Within r2SCAN+D3(BJ), Bi on the Ta site (site 1 of 4) in monoclinic Ta5Nb2MoC8 [C2/m] (1/10 substitution) is found to have a substitution energy E_sub of 7.93 eV.
CuGe3As4 [Pmn21] was studied in DFT (PBEsol), where its mean density of states in a window of roughly ±0.4 eV centred on EF equals 0.372 states/eV per atom.
Within DFT (r2SCAN), monoclinic Ba2Sr7Ca2 [C2/m] is found to have an energy above the convex hull of 76 meV per atom, a cohesive energy of the solid of 1.83 eV per atom and a D_calc of 2.57 g/cc.
Within DFT (r2SCAN), Bi6ZnO7(PO4)2 [C2] is found to have an enthalpy of formation of -1.74 eV per atom.
Within DFT (r2SCAN), hieratite (K2SiF6) is found to have a me* (DOS) of 0.57 m0, a Nc at 300 K of 1.1e+19 per cm³, a splitting between the lowest and second-lowest conduction bands of 2.58 eV, a hole effective mass of 9.7 m0, a hole DOS mass mdh of 25 m0 and an effective density of states in the valence band at 300 K of 3.1e+21 per cm³.
Sc4HfGa5 [P4/mmm] was studied in DFT (r2SCAN), where its small-sphere absorption in water over the 400–700 nm range equals 13 μm²/μm³ and its small-sphere absorption in water over the 700–1350 nm range equals 6.8 μm²/μm³.
Mn3PSe8 [R-3m] (at 600 K) was studied in r2SCAN+rVV10, where its median MFP of heat-carrying phonons equals 37 nm, its κ-weighted median phonon speed equals 2.4 km s⁻¹ and its median relaxation time τ of the heat carriers equals 12 ps.
Within r2SCAN with the coupling to phonons, Ni2Cu2H3 [Cmmm] (spin-orbit: if heavy) is found to have a Sommerfeld coefficient γ (r2SCAN, SOC-corrected where applicable) of 5.46 mJ/(mol K²).
monoclinic C17H17NO4Zn [C2] was studied in r2SCAN+rVV10, where its average QTAIM atomic volume of N equals 9.9 Å³, its average QTAIM atomic volume of H equals 6.6 Å³, its average QTAIM atomic volume of Zn equals 9.7 Å³, its average QTAIM atomic volume of C equals 10.3 Å³ and its average QTAIM atomic volume of O equals 16.6 Å³.
tetragonal Nb4MoSb4 [I4/m] was studied in DFT (r2SCAN), where its optical reflectivity R at 450 nm equals 47 %, its optical reflectivity R at 550 nm equals 49 %, its optical reflectivity R at 633 nm equals 51 % and its optical reflectivity R at 650 nm equals 52 %.
double perovskite Ba2MnMoO6 was studied in DFT (r2SCAN), where its incompressibility equals 134 GPa.
Within r2SCAN+rVV10, amorphous In38Al29Sn17Ga16 oxide (remark: a learned potential made the glass) is found to have a harmonic cV at 100 K of 0.174 J/(g K), a harmonic cV at 150 K of 0.265 J/(g K), a harmonic cV at 200 K of 0.339 J/(g K), a harmonic cV at 250 K of 0.396 J/(g K), a harmonic cV at 300 K of 0.439 J/(g K) and a harmonic cV at 400 K of 0.494 J/(g K).
the cubic Fe3Al(110)/tetragonal AlInP2(100) [zincblende (110)] contact was studied in r2SCAN+rVV10 with HSE06 band edges (remark: this method failed a lab check: a barrier's change between two metals on one substrate), where its n-type SBH equals 0.71 eV and its p-type SBH equals 1.48 eV.
Within DFT (r2SCAN), orthorhombic Na3P11 [Pbcn] is found to have a per-atom electron population of the occupied P(3p) states of 3.5 and a centroid of the occupied P 3p PDOS (E_VBM = 0) of -3.21 eV.
Within DFT (r2SCAN), the (211) face of tetragonal BeCdGe2P4 [I-42m] is found to have a γ_surf of 0.85 J m⁻².
The (110) face of tetragonal CaHgZn2O4 [I-42m] was studied in DFT (r2SCAN), where its γ_surf equals 0.48 J m⁻².
Within DFT (r2SCAN), tetragonal CaPdAuGe2 [I-4m2] is found to have a λ_dip (reflectance) of 500 nm and a dip reflectance of 38 %.
Within r2SCAN+rVV10, LaMgInBi3 [P21/m] is found to have an optical reflectivity R at 450 nm of 56 %, an optical reflectivity R at 550 nm of 54 %, an optical reflectivity R at 633 nm of 52 % and an optical reflectivity R at 650 nm of 52 %.
orthorhombic TiNbMo [Imma] was studied in SevenNet-0 (machine-learned potential), where its polycrystalline shear modulus in the Voigt-Reuss-Hill approximation equals 32.88 GPa, its polycrystalline Young's modulus (Hill) equals 93.03 GPa, its isotropic Poisson ratio (VRH) equals 0.415, its polycrystalline longitudinal sound velocity equals 5.589 km s⁻¹, its S-wave velocity of the polycrystalline material equals 2.135 km s⁻¹ and its Debye temperature from elastic constants equals 274.3 K.
orthorhombic Cs2LiVS4 [Fddd] was studied in r2SCAN+rVV10, where its √⟨u_a²⟩ of Cs at 298 K equals 0.197 Å, its rms displacement u_rms of Cs along [010] at T = 298 K equals 0.180 Å, its root mean square atomic displacement (Cs, ∥ c, 298 K) equals 0.158 Å, its √⟨u_a²⟩ of Li at 298 K equals 0.123 Å, its rms displacement u_rms of Li along [010] at T = 298 K equals 0.175 Å and its root mean square atomic displacement (Li, ∥ c, 298 K) equals 0.208 Å.
Within mBEEF, Se on the P site in monoclinic B2PAs [Cm] (+1.2% equibiaxial strain in (10-10) ∥ cubic {211}, replacing 1 in every 9) (remark: doubtful: it includes the strain energy of another functional's geometry) is found to have a substitution energy E_sub of 2.47 eV.
Fm-3m NaF(100) on C2/c LuNbO4(110), fit 3 was studied in r2SCAN+rVV10 with HSE06 band edges, where its valence band offset Ev(NaF) − Ev(LuNbO4) equals -2.33 eV and its conduction band offset Ec(NaF) − Ec(LuNbO4) equals 1.30 eV.
Within PET-MAD-S 1.6 (machine-learned potential), tetragonal Zr3TiO8 [I-42m] (ε_biax = +1.6% in the (001) plane) is found to have a V/N of 11.3 Å^3/atom.
Within DFT (r2SCAN), trigonal PbFePtO6 [P-3] is found to have an in-plane (ab) electron effective mass of 0.80 m0 and an effective electron mass in the c direction of 0.51 m0.